[DFT-r2SCAN] Tl₂O₃ (thallic oxide) (No. 167): volume of the conventional unit cell (hexagonal axes) = 431.7 Å³, number of atoms in the cell = 30, volume per atom = 14.39 Å³
[HSEsol] NaCs₂P₇ (No. 1): cell volume = 345.3 Å³, number of atoms in the cell = 10